tetragonal Zn₂AuBaGe (I4mm); r²SCAN; density 8.10 g/cm³; energy above competing phases 6 meV/atom; cohesive energy 2.97 eV/atom; states at Fermi level 0.33 per eV per atom
orthorhombic Ga₂CrSb₂ (Ibam); r²SCAN; states at the Fermi level 0.096 per eV per atom